First-principles data

La6MnGe2S14 (space group P3) | r²SCAN | hull distance: 0.0 meV per atom | cohesive energy: 5.21 eV atom⁻¹ | density: 4.50 g cm⁻³
Ca4GeN4 (space group P21/c), Al_Ge | r2SCAN with HSE06 band edges | no-phonon line energy for electron trapping by the defect in charge state 0: 1.60 eV | relaxation energy for electron capture in charge state 0: 0.61 eV | mean phonon energy of the q → q − 1 electron-capture transition with q = 0: 59 meV | lower bound on the electron–phonon coupling strength (Huang–Rhys S) for electron capture at defect charge 0: 10.3 | classical CC-diagram barrier to nonradiative electron trapping by a defect of charge 0: 0.40 eV | peak photon energy emitted if electron capture by the 0 charge state is radiative: 0.99 eV
CsAgSb2Cl8 (space group P-1) | r2SCAN+rVV10 | Vzz(Cs): 1.04 ×10²¹ V/m² | EFG asymmetry parameter η at the Cs site: 0.76 | Cs quadrupolar coupling constant CQ (absolute value): 0.086 MHz | highest NQR transition frequency for Cs: 0.017 MHz | Vzz(Ag): -14.7 ×10²¹ V/m² | EFG asymmetry parameter η at the Ag site: 0.51
CaCu6Si2 (space group P4/mmm) | r²SCAN | cell volume per atom: 14 A^3/atom
CoB (space group Pnma) | r²SCAN | reflectivity (450 nm): 51 % | reflectivity (550 nm): 59 % | reflectivity (633 nm): 61 % | reflectivity (650 nm): 60 %
BaAgCdCl6 (space group C2) | r2SCAN+rVV10 | heat of formation: -1.6 eV atom⁻¹
C30H22N4O8 (space group P-1) | r2SCAN+rVV10 | hull distance: 215 meV per atom | cohesive energy: 5.32 eV atom⁻¹ | density: 1.59 g cm⁻³
Ta4Nb5Mo (space group P4/mmm) | r²SCAN | L*: 77 | a*: 1 | CIELAB yellow-blue coordinate b*: -1 | C*: 2